Compound  Symmetry  Theory  Remark  Net magnetic moment [μB/formula unit]
GaPtSi2  Cmce, no. 64  r2SCAN meta-GGA  -  0.00
CaCu5-type Co5La  -  DFT (PBEsol)  -  6.75
Bi2OS2  P4/nmm, no. 129  rev-vdW-DF2  -  0.00
Mn2Sc6Zn  Immm, no. 71  r2SCAN meta-GGA  -  4.19
4H-CSi  P6_3mc, no. 186  r2SCAN meta-GGA  -  0.00
Cl6GeMgRb2  Pmc2_1, no. 26  r2SCAN+rVV10  -  0.00
S6Se2VW3  P3m1, no. 156  r2SCAN meta-GGA  another spin order may be lower  0.98
Ba2CoFeO6  R-3m, no. 166  r2SCAN+U  -  5.0
Cl2K5NaO2  Amm2, no. 38  r2SCAN+rVV10  -  0.00
AgF6Pt  P-1, no. 2  HSE06 hybrid DFT  -  0.00
MnIr3  Cmcm  DFT (PBEsol)  -  0.00
Cu3SbTe4  I-42m  r2SCAN meta-GGA  -  0.00